Computed values

When monoclinic Sn4Ni3 (C2/m) is calculated with r²SCAN, the mean phonon frequency (Ni) is 170 cm-1 and the mean phonon frequency (Sn) is 123 cm-1. When neutral V_Te (site 2 of 6) in triclinic ZnHgTe2 (P1) (24-atom simulation cell, with respect to the elemental phases) is calculated with r²SCAN, the formation energy is 1.44 eV. We ran r²SCAN shifted to the HSE06 gap on rhombohedral Ga4CdAs4Se (R3m) and found that its computed onset above band gap is 0.11 eV, its onset of direct absorption at 10 per μm is 2.46 eV, its direct absorption at 589 nm is 6.1 per μm and its efficiency of an ideal solar cell 0.5 μm thick by direct absorption is 29.4 %. When monoclinic Hf4PTe5 (C2/m) is calculated with r²SCAN+rVV10, the plasma frequency is 2.23 eV, the rms Fermi velocity is 4.27 ×10⁵ m/s, the resistivity times mean free path is 44.5 ×10⁻¹⁶ Ω m², the lowest plasma frequency is 1.07 eV, the highest plasma frequency is 3.30 eV and the resistivity times mean free path along best axis is 20.6 ×10⁻¹⁶ Ω m². When tetragonal PdTa (P4/nmm) ((001) in-plane biaxial strain of -3%) is calculated with DFT-LDA (remark: doubtful), the mean Fermi velocity is 4.331 10⁵ m/s. When hexagonal Ti5Si3O (P63/mcm) is calculated with r²SCAN, the electrons per atom (filled shells, Ti 3d) is 2.9, the band centre from the Fermi level (filled shells, Ti 3d) is -2.08 eV, the electrons per atom (filled shells, Si 3p) is 3.1, the band centre from the Fermi level (filled shells, Si 3p) is -3.24 eV, the electrons per atom (filled shells, O 2p) is 4.9 and the band centre from the Fermi level (filled shells, O 2p) is -6.73 eV. We ran r²SCAN on ilmenite-type zinc metagermanate and found that its shear modulus is 62.6 GPa, its Young's modulus is 170 GPa, its Poisson ratio is 0.36, its density is 6.26 g/cm³, its hydrostatic bulk modulus is 191 GPa and its universal anisotropy index is 3.3. When monoclinic Cr4AgTl3O14 (C2/c) is calculated with r²SCAN, the electrons per atom (filled shells, Cr 3d) is 3.9, the band centre from the valence band top (filled shells, Cr 3d) is -4.42 eV, the electrons per atom (filled shells, O 2p) is 4.6 and the band centre from the valence band top (filled shells, O 2p) is -3.04 eV. When orthorhombic Co6Ti5Zr (Cmmm) is calculated with r²SCAN+SOC, the orbital moments (spins along b, Zr) is -0.003 μB. When TiVB2C (R-3m) is calculated with r²SCAN, the shear modulus is 239 GPa and the Young's modulus is 560 GPa. We ran HSE on hexagonal Ba2Li2SbP (P-6m2) and found that its computed least direct gap is 1.41 eV, its computed band gap with spin-orbit coupling is 1.16 eV and its computed least direct gap with spin-orbit coupling is 1.23 eV. When orthorhombic CrGaPt2O8 (Cmmm) is calculated with HSE, the computed band gap is 0.00 eV. We ran r²SCAN+rVV10 on trigonal ZnYCsCl6 (P312) and found that its electrons per atom (filled shells, Cs 5p) is 6.0, its band centre from the valence band top (filled shells, Cs 5p) is -5.72 eV, its electrons per atom (filled shells, Y 4d) is 1.6, its electrons per atom (filled shells, Zn 3d) is 10, its band centre from the valence band top (filled shells, Zn 3d) is -4.55 eV and its electrons per atom (filled shells, Cl 3p) is 5.6. When rhombohedral Bi2Sr3O4Te2 (R-3m) is calculated with rVV10, the bulk modulus is 50 GPa. We ran r²SCAN+rVV10 on K2HI (Pnma) and found that its quadrupole coupling size (I) is 37.3 MHz and its highest NQR line (I) is 10.4 MHz. We ran r²SCAN on Li2CaSiO4 (I-42m) (at 600 K) and found that its lattice thermal conductivity is 3.9 W/(m K), its isotopically pure lattice thermal conductivity is 3.9 W/(m K), its lattice thermal conductivity in 100 nm grains is 3.5 W/(m K), its lattice thermal diffusivity is 1.1 mm²/s, its isochoric heat capacity is 3.62 MJ/(m³ K) and its heat capacity weighted anharmonic linewidth percent of frequency is 4.1. When monoclinic Bi2Ba4P (C2/m) is calculated with r²SCAN+rVV10, the nearest neighbours (Ba–P) is 3.18 Å and the nearest neighbours (Ba–Bi) is 3.62 Å. We ran DFT-LDA on Pb2Mg2SSe3 (P4mm) (+3% biaxial strain in the (110) plane) and found that its electron effective mass is 0.63 m_e. We ran r²SCAN on monoclinic Au5Hf (C2/m) and found that its permittivity at 633 nm (ε1) is 0.82 and its permittivity at 633 nm (ε2) is 15. When rhombohedral Au4CuMg2La (R-3m) is calculated with r²SCAN, the states at Fermi level with spin-orbit coupling is 0.43 per eV per atom. When P_S in orthorhombic yttrium sulfide (Pnma) (Wyckoff position 4c at (0.12, 0.25, 0.94), growth conditions giving the defect its lowest formation energy) is calculated with r²SCAN with HSE06 band edges (remark: further charges may be stable), the formation energy with Fermi level in mid gap is 0.73 eV. When trigonal V2ScBiO8 (P-3m1) is calculated with r²SCAN, the hole mass (in the ab plane) is 4.8 m_e and the hole mass (along c) is 0.73 m_e. We ran r²SCAN shifted to the HSE06 gap on tetragonal AcYF6 (P42/m) and found that its onset of direct absorption at 1 per μm is 9.26 eV, its computed onset above band gap is 0.06 eV, its onset of direct absorption at 10 per μm is 10.04 eV, its direct absorption at 589 nm is 0.00 per μm and its efficiency of an ideal solar cell 0.5 μm thick by direct absorption is 0.0 %. We ran PET-OMat-S (machine-learned potential) on monoclinic Ba4Si2Te7S (Pm) and found that its transverse speed of sound in a polycrystal is 1.452 km/s and its elastic Debye temperature is 142.9 K.